{"formula": "molybdenum diarsenide", "sg": "C2/m", "xc": "PET-OMAD-S (machine-learned potential)", "unit-cell volume [Å³]": 198.5, "number of formula units Z": 4}
{"formula": "Li8Bi2O7", "sg": "C2/m", "xc": "DFT (r2SCAN)", "cell volume V [Å³]": 406.3, "number of atoms in the cell": 34}
{"formula": "Al3P2Sb", "sg": "P3m1", "xc": "PET-OMat-S (machine-learned potential)", "cell volume [Å³]": 142.0, "number of formula units Z": 1}
{"formula": "cerium tritelluride", "sg": "Cmcm", "xc": "PBE+D3", "cell volume (Z = 4) [Å³]": 477.9}
{"formula": "Ta3Mo4", "sg": "R-3m", "xc": "DFT (r2SCAN)", "unit cell volume (hexagonal axes, 21 atoms) [Å³]": 346.8}
{"formula": "(AsCl3)(AsOCl3)", "sg": "Cm", "xc": "r2SCAN+rVV10", "cell volume V [Å³]": 542.5, "number of atoms in the cell": 18, "volume per atom [Å³]": 30.14}
{"formula": "thorium nitride fluoride", "sg": "P4/nmm", "xc": "r2SCAN+D4", "volume of the conventional unit cell [Å³]": 97.02, "number of atoms in the cell": 6}
{"formula": "Cu2MgGeTe4", "sg": "I-42m", "xc": "HSEsol", "volume of the conventional unit cell (Z = 2) [Å³]": 443.4}
{"formula": "CsCrIBr2", "sg": "P4/mmm", "xc": "r2SCAN+U+rVV10", "volume of the conventional unit cell (Z = 1) [Å³]": 161.8}
{"formula": "CdMoN2", "sg": "P63mc", "xc": "DFT-PBEsol", "volume of the conventional unit cell (Z = 2) [Å³]": 93.90, "volume per atom [Å³]": 11.74}
{"formula": "NbCoGe", "sg": "P63mc", "xc": "DFT (r2SCAN)", "volume of the unit cell (6 atoms) [Å³]": 86.91, "volume per atom [Å³]": 14.48}
{"formula": "CaFeO2", "sg": "Cmmm", "xc": "DFT-PBE", "remark": "not the ground state", "volume of the unit cell (Z = 2) [Å³]": 96.17, "volume per atom [Å³]": 12.02}
{"formula": "ordered Sr0.5Ca0.5Mg2Al2N4", "sg": "P1", "xc": "hybrid DFT (HSE06)", "conventional cell volume (18 atoms) [Å³]": 217.9, "volume per atom [Å³]": 12.10}
{"formula": "Al", "sg": "Im-3m", "xc": "DFT (r2SCAN)", "volume of the conventional unit cell [Å³]": 32.25, "number of atoms in the cell": 2, "volume per atom [Å³]": 16.13}
{"formula": "MnPbSb2O8", "sg": "Cmmm", "xc": "DFT (r2SCAN)", "cell volume (Z = 2) [Å³]": 302.0, "volume per atom [Å³]": 12.58}
{"formula": "ZrSi3O8", "sg": "P2/m", "xc": "MACE-MPA-0 (machine-learned potential)", "unit cell volume [Å³]": 110.7, "number of formula units Z": 1, "volume per atom [Å³]": 9.225}